First-principles data

crystal	functional	interface energy per unit area [J/m^2]
MgPd/4H-SiC(000-1) metal-semiconductor junction	r2SCAN	1.77